We ran r2SCAN+rVV10 with HSE06 band edges on Li on the Cd site (Li_Cd) in cadmium zinc telluride Cd4ZnTe5 in R3m, no. 160 (site 3a at 0 0 0.4, in the growth that favours it most) (remark: further charges may be stable) and found that its formation energy (charge -1, Fermi level at VBM) is 0.89 eV.
We ran r2SCAN with HSE06 band edges on a native S interstitial (S_i) in α-sodium metathioantimonite (in the growth that favours it most) (remark: further charges may be stable) and found that its formation energy (charge 0, Fermi level at VBM) is 0.95 eV, its formation energy (charge -1, Fermi level at VBM) is 2.61 eV and its formation energy (charge -2, Fermi level at VBM) is 3.12 eV.
We ran r2SCAN with HSE06 band edges on antisite Zn on the Ge sublattice (Zn_Ge) in kesterite Ag2ZnGeS4 (in the growth that favours it most) and found that its formation energy (charge -2, Fermi level at VBM) is 3.46 eV.
We ran r2SCAN with HSE06 band edges on Cl on the O site (Cl_O) in BaZn(BO3)F in P-6, no. 174 (in the growth that favours it most) and found that its formation energy (charge 0, Fermi level at VBM) is 4.57 eV and its formation energy (charge -1, Fermi level at VBM) is 9.43 eV.
When V on Zr's site in ZrS2 in P63mc (in the growth that favours it most) is calculated with r2SCAN+rVV10 with HSE06 band edges, the formation energy (charge +1, Fermi level at VBM) is 0.62 eV, the formation energy (charge 0, Fermi level at VBM) is 1.00 eV and the formation energy (charge -1, Fermi level at VBM) is 1.83 eV.
We ran r2SCAN+rVV10 with HSE06 band edges on Se on the As site (Se_As) in potassium aluminum arsenide K3AlAs2 in P-1, no. 2 (site 2i at 0.13 0.91 0.54, in the growth that favours it most) and found that its formation energy (charge +1, Fermi level at VBM) is -0.30 eV, its formation energy (charge 0, Fermi level at VBM) is 0.82 eV and its formation energy (charge -1, Fermi level at VBM) is 2.31 eV.
When Si on the Ta site (Si_Ta) in B-tantalum(V) oxide in C2/c, no. 15 (in the growth that favours it most) is calculated with r2SCAN with HSE06 band edges, the formation energy (charge +1, Fermi level at VBM) is 2.23 eV and the formation energy (charge -1, Fermi level at VBM) is 4.34 eV.
When Tb on the Ca site (Tb_Ca) in calcium titanium oxide CaTi2O5 in Pbam, no. 55 (in the growth that favours it most) is calculated with r2SCAN with HSE06 band edges (remark: further charges may be stable), the formation energy (charge +1, Fermi level at VBM) is -4.08 eV.
We ran r2SCAN with HSE06 band edges on S vacancy in CoSbS in Pbca (in the growth that favours it most) (remark: further charges may be stable) and found that its formation energy (charge 0, Fermi level at VBM) is 2.50 eV, its formation energy (charge -1, Fermi level at VBM) is 3.10 eV and its formation energy (charge -3, Fermi level at VBM) is 5.39 eV.
We ran r2SCAN+rVV10 with HSE06 band edges on Sr on the Rb site (Sr_Rb) in rubidium titanium bromide RbTi2Br9 in P2/c, no. 13 (in equilibrium with the phases into which the crystal would decompose) (remark: further charges may be stable) and found that its formation energy (charge +1, Fermi level at VBM) is -1.07 eV and its formation energy (charge 0, Fermi level at VBM) is 0.77 eV.
When F on the O site (F_O) in Ca2ScSbO6 in P21/c, no. 14 (site 4e at 0.16 0.03 0.26, in the growth that favours it most) is calculated with r2SCAN with HSE06 band edges, the formation energy (charge +1, Fermi level at VBM) is -2.29 eV, the formation energy (charge 0, Fermi level at VBM) is 2.31 eV and the formation energy (charge -1, Fermi level at VBM) is 6.34 eV.
When interstitial Ag in AgCu2PSe4 in I-42m (in the growth that favours it most) is calculated with r2SCAN with HSE06 band edges (remark: further charges may be stable), the formation energy (charge +1, Fermi level at VBM) is 0.61 eV and the formation energy (charge -1, Fermi level at VBM) is 3.05 eV.